r²SCAN predicts that alpha-Zr in P63/mmc (under biaxial strain of +2% in the (0001) plane, other dimensions fixed) has a resistivity times mean free path, ρλ (in the basal plane) of 16.50 10⁻¹⁶ Ω m², a resistivity times mean free path, ρλ (along c) of 12.41 10⁻¹⁶ Ω m², an energy relative to the unstrained cell of 12.30 meV/atom and a mean in-plane stress, positive in tension of 4.024 GPa.
r²SCAN+rVV10 gives Sr3La5In8 in Pm-3m a formation energy of -0.59 eV per atom.
r²SCAN predicts that Ca3LaSbTe3 in P4/mmm has a magnetic moment of 0.00 μB per atom.
HSE predicts that LaScN2 in P63/mmc has a magnetic moment of 0.00 μB per atom.
r²SCAN predicts that CaTi2N3 in Immm has a density of 4.15 g/cm³, an energy above competing phases of 28 meV/atom, a cohesive energy of 6.02 eV/atom and a states at Fermi level of 0.42 per eV per atom.
derived from perturbation theory for the dielectric response (r²SCAN) gives ScBr3Cl2 in C2/m a largest principal refractive index of 2.47 and a largest principal Born charge of Sc of 5.00 e.
r²SCAN+rVV10 gives NiFe4S4 in Cmcm a formation energy of -0.38 eV per atom.
PBE+D3 predicts that BeS2 in Cccm (+4.5% biaxial strain in the (001) plane, other dimensions held) has a hole mass (harmonic mean over directions) of 0.248 m_e.